First-principles data

Calculations on MgZn₂(AsO₄)₂ (space group P2₁/c, #14) with DFT (r2SCAN) yield a lattice thermal conductivity along a at 300 K by the Boltzmann equation in r2SCAN of 2.72 W/(m K), a lattice thermal conductivity along b at 300 K by the Boltzmann equation in r2SCAN of 1.78 W/(m K), a lattice thermal conductivity along c at 300 K by the Boltzmann equation in r2SCAN of 2.13 W/(m K), a free path beyond which half of the heat is carried at 300 K by the Boltzmann equation in r2SCAN of 14.4 nm, a mean lattice thermal conductivity with one isotope of each element at 300 K by the Boltzmann equation in r2SCAN of 2.18 W/(m K) and a share of the heat-carrying phonons' scattering that is by four-phonon collisions at 300 K by the Boltzmann equation in r2SCAN of 14.5 %.

Calculations on ordered Hf₀.₂Zr₀.₈N (space group I4/mmm, #139) ((110) biaxial strain, ε = +2.25%) with PET-OMat-S (machine-learned potential) yield a volume of 12 Å³ per atom.